Computed values

At the HSE06 level, Sr2AlWO6 (I4/mmm) shows a computed E$_{g}$ of 1.2 eV.

According to DD-RSH-CAM with spin-orbit coupling, Ga$_{3}$AsSe$_{3}$ (No. 160) has a computed E$_{g}$ of 1.8 eV. Experimentally, Ga2.25As0.75Se2.25 (alloy, sphalerite, F-43m) has a band gap of 1.7 eV (conductivity and Hall vs temperature).

At the HSE06 level, CrYO$_{4}$F (No. 12) shows a computed E$_{g}$ of 3.8 eV.

According to PBEsol+DMFT, tetragonal dichromium boride (100) (10.2 Å thick film) has a computed E$_{g}$ of 0.0 eV. Experiment gives bulk Cr2B (tetragonal, I4/mcm) a band gap of 0 eV (metallic, no gap).